r2SCAN+rVV10 run on In₂SbP (P4̄m2), temperature: 300 finished: c-axis lattice thermal conductivity at 300 K from the Boltzmann transport equation with r2SCAN = 6.87 W/(m·K)